1. TiTaSi (P4/nmm): SCAN unit cell volume (Z = 2) 97.87 Å³, volume per atom 16.31 Å³